Ga3Al2B3P8 in P222; MACE-MPA-0 (machine-learned potential); unit cell volume: 273.2 Å³; number of formula units Z: 1
Mg4Rh7P6 in Im-3m; DFT (r2SCAN); unit cell volume: 483.5 Å³; number of atoms in the cell: 34